DFT results

MnFeGa in No. 62 / DFT-r2SCAN / magnetic moment: 5.74 μB per formula unit
HfTa3Ga2 in No. 42 / DFT-r2SCAN / total spin moment: 0.00 μB per formula unit
Ti3Os4Si in No. 229 / DFT-r2SCAN / total magnetic moment per formula unit: 0.00 μB
MnHfSb2 in No. 164 / DFT-HSE06 / total magnetic moment: 4.24 μB/formula unit
FeAlF6 in No. 148 / DFT-r2SCAN / net moment per formula unit: 0.00 μB
ZrI2 in No. 166 / r²SCAN+rVV10 / net moment: 0.00 μB per formula unit
Fe11Si in Cmmm / rMS-RPBEl / magnetic moment: 23.61 μB per formula unit
RbCrSCl in P4/nmm / r²SCAN+rVV10 (remark: the magnetic order is undecided) / total spin moment per formula unit: 0.00 μB
Na2PaNpN4 in No. 10 / DFT-r2SCAN / total magnetic moment per formula unit: 0.00 μB
V2ZnAl in No. 123 / DFT-r2SCAN / total spin moment: 0.00 μB per formula unit
ZnBeSiO4 in No. 24 / DFT-HSE06 / net magnetic moment: 0.00 μB per formula unit
Sr2Ca2Co3F14 in No. 189 / DFT-r2SCAN (remark: another spin order may be lower) / total magnetic moment: 3.00 μB per formula unit
YbIrAs in No. 189 / DFT-r2SCAN / total magnetic moment: 0.29 μB/formula unit
VTc6Ge in No. 187 / DFT-r2SCAN (remark: the magnetic order is undecided) / total spin moment: 0.37 μB/formula unit
CeCoSi in P4/nmm / DFT-PBE / magnetic moment: 1.21 μB per formula unit
YSc5ZrC4Sb2HF in No. 160 / DFT-r2SCAN / total spin moment: 0.00 μB per formula unit
Co7Cu in No. 225 / BEEF-vdW (remark: another spin order may be lower) / net moment per formula unit: 11.79 μB
TaFe3 in No. 225 / DFT-r2SCAN / magnetic moment: 5.77 μB per formula unit
FeNiB2 in No. 74 / DFT-PBEsol (remark: another spin order may be lower) / net moment per formula unit: 0.72 μB
Ti5Ta2Al2 in No. 12 / DFT-r2SCAN / magnetic moment: 0.00 μB/formula unit
Ni2AuAg3 in No. 123 / WC / magnetic moment per formula unit: 0.41 μB
ScTa2C3 in No. 164 / DFT-r2SCAN / total spin moment: 0.00 μB per formula unit
SrPd2As2 in No. 129 / DFT-r2SCAN / net magnetic moment per formula unit: 0.00 μB
Cu4AgSn in No. 216 / DFT-r2SCAN / net moment: 0.00 μB/formula unit